First-principles data

DFT-r2SCAN run on sodium lithium technetium fluoride NaLiTcF6 (P-31c) finished: energy above the hull (EAH) = 8 meV atom⁻¹, cohesive energy per atom = 4.39 eV/atom, density = 3.53 g/cm^3
DFT-r2SCAN run on ordered LiCdSb0.5P0.5 (R3m) finished: energy above the hull (EAH) = 35 meV atom⁻¹, cohesive energy per atom = 2.36 eV/atom, density = 4.97 g/cm^3, energy of formation including the spin-orbit interaction = -0.491 eV/atom
r2SCAN+U+rVV10 run on potassium titanium vanadium bromide KTiVBr6 (C2/c) finished: energy above the hull (EAH) = 22 meV atom⁻¹, density = 3.67 g/cm^3
r2SCAN+rVV10 run on potassium sodium uranium sulfide K3NaU3S8 (R-3m) finished: energy above the hull (EAH) = 39 meV atom⁻¹, cohesive energy per atom = 4.82 eV/atom, density = 4.50 g/cm^3, energy of formation including the spin-orbit interaction = -1.718 eV/atom